## As1 Ga4 Sb3 (space group I-42m, no. 121)
r2SCAN+rVV10 results
minimum optical phonon frequency at q = 0: 61 cm^-1
top of the phonon spectrum at Γ with the LO–TO correction applied: 255 cm^-1
mean polar phonon frequency: 238 cm^-1